Computed values

Calculations on tetragonal Ba$_{2}$OTe (#129) with a model fitted to full electron-phonon transport (PBEsol, on bands fitted to HSE06's) yield an n-type PF_max (averaged over directions, model fitted to full electron-phonon matrix elements) of 2.0 μW/(cm K²).

With a model fitted to full electron-phonon transport (PBEsol, on bands fitted to HSE06's), we obtain for trigonal ordered Ba$_{0.5}$Sr$_{0.5}$Zn$_{2}$P$_{2}$ (#164) (carriers: electrons) an n-type PF_max (averaged over directions, model fitted to full electron-phonon matrix elements) of 13 μW/(cm K²).